Computed values

α-La$_2$W$_2$O$_9$, small hole polaron by DFT-r2SCAN -> self-trapping energy 0.83 eV, trap level above the valence band edge 2.24 eV, energy cost of the lattice distortion 1.41 eV, hopping barrier 0.55 eV
Cu$_2$GaAsSe$_4$ [No. 121] by r2SCAN + SOC -> VB spin splitting 7 meV, linear-in-k valence-band spin-splitting parameter 0.19 eV Å, SOC-induced conduction-band spin splitting 5 meV, CB spin-splitting coefficient α 0.21 eV Å
MgTa2Ir3Sb3 [Cc] by DFT-r2SCAN -> formation energy -0.66 eV/atom
SrMg$_2$Pd$_2$ [No. 139] by DFT-r2SCAN -> principal EFG component V$_{zz}$ at the Sr site -0.18 ×10²¹ V/m², quadrupole asymmetry parameter for strontium 0.00, size of the Sr NMR quadrupolar coupling C$_Q$ 1.34 MHz, frequency of the uppermost Sr NQR line 0.224 MHz
Sr$_2$Zn$_3$Sn$_6$(110) slab [No. 63] by DFT-r2SCAN -> surface formation energy 0.71 J/m²
Y2MgGe2 [P4/mbm] by DFT-r2SCAN -> resistivity–mean free path product along the worst axis 48.0 ×10⁻¹⁶ Ω m²
PtSiS [No. 29], p-type carriers by HSE06 + SOC -> Seebeck coefficient S at T = 600 K and doping concentration 1e+18 cm⁻³ 661 μV K⁻¹, Seebeck coefficient S at T = 600 K and doping concentration 1e+19 cm⁻³ 464 μV K⁻¹, Seebeck coefficient S at T = 600 K and doping concentration 1e+20 cm⁻³ 275 μV K⁻¹, Seebeck coefficient S at T = 600 K and doping concentration 1e+21 cm⁻³ 116 μV K⁻¹
CaRh$_3$GeSi [No. 187] by DFT-r2SCAN -> average Ca Bader charge 1.46 e, average Rh Bader charge -0.77 e, average Ge Bader charge 0.21 e, average Si Bader charge 0.65 e
glassy SiBH (atomic ratio Si:B:H = 48:29:23, 2.258 g/cm3) by r2SCAN+rVV10 (remark: a learned potential made the glass; this method failed its lab check; its conductivities tend to be low) -> κ$_{AF}$ at 100 K 0.357 W/(m·K), κ$_{AF}$ at 150 K 0.467 W/(m·K), κ$_{AF}$ at 200 K 0.533 W/(m·K), κ$_{AF}$ at 250 K 0.574 W/(m·K), κ$_{AF}$ at 400 K 0.633 W/(m·K), κ$_{AF}$ at 500 K 0.651 W/(m·K)
Zr$_3$Pt$_4$As$_4$ [No. 121] by DFT-r2SCAN -> harmonic average of the effective mass of holes over crystal directions 0.281 m_e, Hill-averaged shear modulus G$_H$ 43.43 GPa, Hill-averaged Young's modulus 116.7 GPa, c$_{11}$ 165.2 GPa, c$_{12}$ 105.5 GPa
Sc5Cu4Ag [P4/mmm] by DFT-r2SCAN -> n(Sc 3d) per atom summed over filled states 1.9, centroid of the occupied Sc 3d PDOS (E$_F$ = 0) -1.86 eV, n(Cu 3d) per atom summed over filled states 9.7, centroid of the occupied Cu 3d PDOS (E$_F$ = 0) -3.37 eV, n(Ag 4d) per atom summed over filled states 9.7, centroid of the occupied Ag 4d PDOS (E$_F$ = 0) -5.38 eV
TaNb$_2$W$_3$Mo$_6$ [No. 71] by DFT-r2SCAN -> optical absorption per unit volume of a small spherical particle in water between 400 and 700 nm 11 μm²/μm³, optical absorption per unit volume of a small spherical particle in water between 700 and 1350 nm 3.9 μm²/μm³
Be$_4$ZnCd$_3$S$_2$Te$_6$ [No. 42] by DFT-PBEsol -> harmonic average of the effective mass of holes over crystal directions 0.269 m_e, E$_{mix}$ (ref. Be$_2$Cd$_2$STe$_3$ and Be$_2$Zn$_2$STe$_3$, both Pmm2) 2.012 meV per atom
TaZnAl [No. 129] by PET-OMat-S (machine-learned potential) -> Hill-averaged shear modulus G$_H$ 54.73 GPa, Hill-averaged Young's modulus 142.9 GPa, c$_{11}$ 157.3 GPa, c$_{12}$ 114.6 GPa, c$_{13}$ 77.98 GPa, c$_{33}$ 256.0 GPa
K$_2$NiPd$_2$O$_6$ [No. 12] by r2SCAN+U -> average electron effective mass 2.30 m_e
BaCdNiF6 [P-31c] by r2SCAN+U -> E$_{hull}$ 51 meV per atom, density 4.68 g/cc